First-principles data

1. WMg3N4 (Pmn21, No. 31), (110) surface, Mg termination above N and Mg, from the bulk band edges: r2SCAN surface electron affinity χ 0.79 eV
2. GaTi2N (P63/mmc, No. 194): r2SCAN plasma frequency 3.8 eV, r.m.s. band velocity at the Fermi level 0.41 ×10⁶ m/s, logarithmic moment ω_ln of the Eliashberg function 28 meV, Allen–Dynes root-mean-square phonon frequency ω_2 37 meV, λ⟨ω²⟩ 410 meV², median phonon energy weighted by α²F(ω)/ω 31 meV
3. GaCuPdIr (F-43m, No. 216), (001) plane strained biaxially by +2%, remaining dimensions unchanged: PET-MAD-S 1.6 (machine-learned potential) lowest zone-center optical phonon frequency (negative if imaginary) 126.9 cm^-1
4. As2Te2Se (R-3m, No. 166), holes: r²SCAN + SOC (remark: The undoped crystal's own electrons and holes change the coefficient by 10 μV/K or more up to 10¹⁸ per cm³ at 600 K and up to 10¹⁹ at 900 K, and the second set's often at heavier doping and lower temperature too. Those values, of which some even have their sign reversed, hang on the gap, and on giving electrons and holes the same relaxation time. r2SCAN usually makes a gap too narrow. HSE06 gives these bands a gap of 0.61 eV) maximum S²σ/τ at 300 K 22 ×10¹⁰ W/(m K² s), maximum S²σ/τ at 600 K 60 ×10¹⁰ W/(m K² s)
5. Ag2PtSr2 (Cmcm, No. 63): r2SCAN bare intraband plasma frequency ħω_p 4.02 eV, lowest unscreened intraband plasma energy over electric-field directions 3.34 eV, lowest plasmon energy ħω_pl 6.67 eV, plasmonic figure of merit −ε′/ε″ at 633 nm 0.40, solar absorptance of an opaque sample 47 %, luminous transmittance of a 10 nm thick film 46 %
6. NpCuSe2 (P21/c, No. 14): r2SCAN magnetic moment per atom 1.00 μB/atom
7. InP/InAs0.5625P0.4375 on InP(001): HSE06 + SOC ΔE_c (InAs0.5625P0.4375 relative to InP) -0.261 eV, ΔE_v (InP relative to InAs0.5625P0.4375) -0.357 eV, computed E_g(InP) 1.384 eV, computed E_g(InAs0.5625P0.4375) 0.767 eV
8. Ti5NbRu4 (P4/mmm): r2SCAN rigidity modulus 97.8 GPa, E 253 GPa, Poisson's ratio 0.29, ρ 8.14 g/cc, bulk modulus B 201 GPa, universal elastic anisotropy index 0.28